C10H12FeN6O2PdS4 in P-1 by HSE06 => high-frequency relative permittivity 3.54, real part of the refractive index 1.88, refractive index anisotropy (Δn) 0.400, sub-bandgap reflectance 0.093, clamped-ion polarisability 48.0 Å³ per formula unit
BiCa2Ba2AsO in I4mm by r2SCAN and r2SCAN+rVV10 => high-frequency relative permittivity 8.24, ionic dielectric constant 12.3, real part of the refractive index 2.87, refractive index anisotropy (Δn) 0.308, sub-bandgap reflectance 0.234, clamped-ion polarisability 34.1 Å³ per formula unit
BaCuSe2O6 in Pmn21 by HSE06 => high-frequency relative permittivity 3.26, real part of the refractive index 1.81, refractive index anisotropy (Δn) 0.049, sub-bandgap reflectance 0.083, clamped-ion polarisability 16.2 Å³ per formula unit
Cs2Te2 in Pbam by HSE06 => high-frequency relative permittivity 4.77, real part of the refractive index 2.18, refractive index anisotropy (Δn) 0.314, sub-bandgap reflectance 0.138, clamped-ion polarisability 23.3 Å³ per formula unit
AlMgYS4 in Imma by HSE06 => high-frequency relative permittivity 5.10, real part of the refractive index 2.26, refractive index anisotropy (Δn) 0.020, sub-bandgap reflectance 0.149, clamped-ion polarisability 20.7 Å³ per formula unit
K2LaCl5 in Pnma by HSE06 => high-frequency relative permittivity 2.83, real part of the refractive index 1.68, refractive index anisotropy (Δn) 0.023, sub-bandgap reflectance 0.065, clamped-ion polarisability 19.8 Å³ per formula unit
pyrochlore V2Y2O7 by HSE06 => high-frequency relative permittivity 5.48, real part of the refractive index 2.34, refractive index anisotropy (Δn) 0.000, sub-bandgap reflectance 0.161, clamped-ion polarisability 17.9 Å³ per formula unit
ZnMnO5As in Pnma by r2SCAN+U and HSE06 => high-frequency relative permittivity 3.59, ionic dielectric constant 6.62, real part of the refractive index 1.89, refractive index anisotropy (Δn) 0.270, sub-bandgap reflectance 0.095, clamped-ion polarisability 11.2 Å³ per formula unit
triclinic Ca5As3O12F apatite by r2SCAN => high-frequency relative permittivity 2.97, ionic dielectric constant 7.77, real part of the refractive index 1.72, refractive index anisotropy (Δn) 0.016, sub-bandgap reflectance 0.071, clamped-ion polarisability 26.5 Å³ per formula unit [measured: Ca5As3O12F (svabite, P63/m): refractive index 1.706 (single crystal, at 589 nm, in the basal plane, natural mineral)]
Lu3Gd5O12 in I212121 by HSE06 => high-frequency relative permittivity 3.71, real part of the refractive index 1.93, refractive index anisotropy (Δn) 0.001, sub-bandgap reflectance 0.100, clamped-ion polarisability 34.1 Å³ per formula unit
tetragonal YNbO4 in I41/a by r2SCAN => high-frequency relative permittivity 4.42, ionic dielectric constant 14.2, real part of the refractive index 2.10, refractive index anisotropy (Δn) 0.065, sub-bandgap reflectance 0.126, clamped-ion polarisability 9.43 Å³ per formula unit
LaAuC2O6 in C2/c by r2SCAN => high-frequency relative permittivity 3.20, ionic dielectric constant 5.31, real part of the refractive index 1.79, refractive index anisotropy (Δn) 0.169, sub-bandgap reflectance 0.080, clamped-ion polarisability 14.6 Å³ per formula unit
benitoite-type TlGe3TaO9 by r2SCAN => high-frequency relative permittivity 3.38, ionic dielectric constant 9.75, real part of the refractive index 1.84, refractive index anisotropy (Δn) 0.021, sub-bandgap reflectance 0.087, clamped-ion polarisability 23.2 Å³ per formula unit
W3Si2O13 in P-1 by r2SCAN+U => high-frequency relative permittivity 4.00, lowest optic-mode frequency ω_opt,min 38 cm⁻¹, highest Γ-point phonon frequency including LO–TO splitting 1280 cm⁻¹, largest principal refractive index 2.11, largest principal Born effective charge of W 10.53 e
Er2Sn2O7 in Fd-3m by HSE06 => high-frequency relative permittivity 3.83, real part of the refractive index 1.96, refractive index anisotropy (Δn) 0.000, sub-bandgap reflectance 0.105, clamped-ion polarisability 16.0 Å³ per formula unit
BaLuCuFeO5 in P4mm by HSE06 => high-frequency relative permittivity 4.73, real part of the refractive index 2.17, refractive index anisotropy (Δn) 0.150, sub-bandgap reflectance 0.137, clamped-ion polarisability 15.1 Å³ per formula unit
SnCaO3 in R-3c by r2SCAN (remark: has imaginary modes) => high-frequency relative permittivity 3.89, real part of the refractive index 1.97, refractive index anisotropy (Δn) 0.037, sub-bandgap reflectance 0.107, clamped-ion polarisability 7.34 Å³ per formula unit, frequency of the highest polar LO mode 754 cm⁻¹
V2SnO6 in P-31m by r2SCAN+U and HSE06 => high-frequency relative permittivity 5.67, ionic dielectric constant 19.2, real part of the refractive index 2.38, refractive index anisotropy (Δn) 0.320, sub-bandgap reflectance 0.167, clamped-ion polarisability 13.7 Å³ per formula unit
Ca3Cu2O5 in Immm by HSE06 => high-frequency relative permittivity 4.43, real part of the refractive index 2.10, refractive index anisotropy (Δn) 0.351, sub-bandgap reflectance 0.126, clamped-ion polarisability 15.4 Å³ per formula unit
LaSe2 in P21/c by r2SCAN and r2SCAN+rVV10 => high-frequency relative permittivity 11.2, ionic dielectric constant 16.3, real part of the refractive index 3.34, refractive index anisotropy (Δn) 0.934, sub-bandgap reflectance 0.291, clamped-ion polarisability 14.4 Å³ per formula unit
Sb2Te5 in C2/m by r2SCAN and r2SCAN+rVV10 => high-frequency relative permittivity 16.2, ionic dielectric constant 25.6, real part of the refractive index 4.03, refractive index anisotropy (Δn) 1.630, sub-bandgap reflectance 0.363, clamped-ion polarisability 54.7 Å³ per formula unit
Ba2TeF2 in I4/mmm by r2SCAN and r2SCAN+rVV10 => high-frequency relative permittivity 4.17, ionic dielectric constant 6.81, real part of the refractive index 2.04, refractive index anisotropy (Δn) 0.199, sub-bandgap reflectance 0.117, clamped-ion polarisability 16.2 Å³ per formula unit
Sc4V2O9 in P-3c1 by HSE06 => high-frequency relative permittivity 4.42, real part of the refractive index 2.10, refractive index anisotropy (Δn) 0.072, sub-bandgap reflectance 0.126, clamped-ion polarisability 21.3 Å³ per formula unit
MnCaTe2 in P-3m1 by HSE06 => high-frequency relative permittivity 7.70, real part of the refractive index 2.77, refractive index anisotropy (Δn) 0.020, sub-bandgap reflectance 0.221, clamped-ion polarisability 18.6 Å³ per formula unit
InIrZrMg in F-43m by HSE06 => high-frequency relative permittivity 17.4, real part of the refractive index 4.17, refractive index anisotropy (Δn) 0.000, sub-bandgap reflectance 0.376, clamped-ion polarisability 14.5 Å³ per formula unit
beta-K2SO4-type K2SeO4 by r2SCAN (remark: has imaginary modes) => high-frequency relative permittivity 2.41, ionic dielectric constant 5.19, real part of the refractive index 1.55, refractive index anisotropy (Δn) 0.016, sub-bandgap reflectance 0.047, clamped-ion polarisability 9.03 Å³ per formula unit [measured: refractive index 1.539 (orthorhombic, at 589 nm, middle principal value, 298 K)]
hexagonal perovskite Ru2YbBa3O9 by PBEsol+U => high-frequency relative permittivity 7.80, ionic dielectric constant 22.1, real part of the refractive index 2.79, refractive index anisotropy (Δn) 0.870, sub-bandgap reflectance 0.223, clamped-ion polarisability 35.0 Å³ per formula unit
AlIn2P3 in I-4m2 by HSE06 => high-frequency relative permittivity 8.39, real part of the refractive index 2.90, refractive index anisotropy (Δn) 0.011, sub-bandgap reflectance 0.237, clamped-ion polarisability 24.3 Å³ per formula unit
Bi6WO12 in R-3 by r2SCAN => high-frequency relative permittivity 6.03, ionic dielectric constant 45.0, real part of the refractive index 2.45, refractive index anisotropy (Δn) 0.010, sub-bandgap reflectance 0.177, clamped-ion polarisability 44.0 Å³ per formula unit
Zn2TeSe in R3m by HSE06 => high-frequency relative permittivity 6.76, real part of the refractive index 2.60, refractive index anisotropy (Δn) 0.002, sub-bandgap reflectance 0.198, clamped-ion polarisability 15.9 Å³ per formula unit
CsCl-type TlBr in Pm-3m, on the r2SCAN+rVV10 structure by r2SCAN+rVV10 with independent particles and r2SCAN+rVV10's gap => high-frequency relative permittivity 6.00 [measured: electronic permittivity 5.4 (square of refractive index)]
CaSiF6 in Fm-3m by HSE06 => high-frequency relative permittivity 1.75, real part of the refractive index 1.32, refractive index anisotropy (Δn) 0.000, sub-bandgap reflectance 0.019, clamped-ion polarisability 5.81 Å³ per formula unit